DFT results

With SevenNet-0 (machine-learned potential), we obtain for Sr2HfRuO6 (C2/m) a volume of the conventional unit cell of 264.7 Å³ and a number of atoms in the cell of 20.

Calculations on PbSnAsBi (R3m) with PET-MAD-S 1.6 (machine-learned potential) yield a volume of the conventional unit cell (hexagonal axes) of 445.8 Å³ and a number of atoms in the cell of 12.

Calculations on K2C4N4IBr (C2/m) with AM05 yield a volume of the conventional unit cell of 631.4 Å³ and a number of atoms in the cell of 24.

With PET-OMAD-S (machine-learned potential), we obtain for Sn2AsP (P4/mmm) a volume of the conventional unit cell of 88.56 Å³ and a number of formula units Z of 1.

Calculations on CdBe4SSe4 (R3m) with DFT (r2SCAN) yield a volume of the conventional unit cell (hexagonal axes) of 560.5 Å³ and a number of atoms in the cell of 30.

With r2SCAN+rVV10, we obtain for Tl3LaEr2Te6 (C2/m) a volume of the conventional unit cell of 833.8 Å³ and a number of formula units Z of 2.

Calculations on CuSn3As4 (P-43m) with r2SCAN+rVV10 yield a volume of the conventional unit cell (8 atoms) of 214.4 Å³.

Calculations on PtNi4Cu5 (P4/mmm) with DFT (r2SCAN) yield a volume of the conventional unit cell (Z = 1) of 114.9 Å³.

Calculations on NiRu5 (P-62m) with DFT (r2SCAN) yield a volume of the conventional unit cell of 78.18 Å³ and a number of atoms in the cell of 6.

With SevenNet-l3i5 (machine-learned potential), we obtain for ScCo2Pb (Fm-3m) a volume of the conventional unit cell of 254.3 Å³ and a number of formula units Z of 4.

Calculations on HfInSe (P4/nmm) with vdW-DF3-opt2 yield a volume of the conventional unit cell (Z = 2) of 126.7 Å³ and a volume per atom of 21.11 Å³.

With HSE06+D3, we obtain for InGaTe2 (R3m) a volume of the conventional unit cell (hexagonal axes) of 374.8 Å³ and a number of atoms in the cell of 12.

With DFT (r2SCAN), we obtain for Ca2Pd5Cu2Ag (P4/mbm) a volume of the conventional unit cell of 340.0 Å³ and a number of formula units Z of 2.

Calculations on ZnSn2PbO4 (I4mm) with SevenNet-l3i5 (machine-learned potential) yield a volume of the conventional unit cell (16 atoms) of 297.8 Å³ and a volume per atom of 18.61 Å³.

With rMS-RPBEl, we obtain for Mg3ZnS3Te (Pm) (remark: doubtful: the cell isn't fully relaxed) a volume of the conventional unit cell of 199.5 Å³, a number of atoms in the cell of 8 and a volume per atom of 24.94 Å³.

With DFT-PBEsol, we obtain for ThSiO4 (I41/amd) a volume of the conventional unit cell (Z = 4) of 320.3 Å³ and a volume per atom of 13.35 Å³.

Calculations on InGaAlN3 (P21) with DFT-PBE yield a volume of the conventional unit cell of 152.7 Å³ and a number of atoms in the cell of 12.

Calculations on Ir4TeS5 (P21212) with r2SCAN+D4 yield a volume of the conventional unit cell of 335.8 Å³ and a number of formula units Z of 2.

Calculations on CoCu3In2 (Cm) with DFT-PBEsol yield a volume of the conventional unit cell of 346.0 Å³ and a number of atoms in the cell of 24.

Calculations on B2 ScIr with OFR2 yield a volume of the conventional unit cell of 32.77 Å³ and a number of formula units Z of 1.

With MACE-MPA-0 (machine-learned potential), we obtain for HfZrTaO6 (P3m1) a volume of the conventional unit cell of 98.05 Å³ and a number of atoms in the cell of 9.

Calculations on Hf2ZrNbO8 (Pmm2) with DFT-PBE yield a volume of the conventional unit cell (Z = 1) of 134.2 Å³.

Calculations on Cs3TlPb4Br12 (Pm) with AM05 yield a volume of the conventional unit cell of 763.5 Å³, a number of formula units Z of 1 and a volume per atom of 38.17 Å³.

Calculations on CuGaGe2P4 (P-42m) with DFT (r2SCAN) yield a volume of the conventional unit cell of 154.8 Å³, a number of atoms in the cell of 8 and a volume per atom of 19.35 Å³.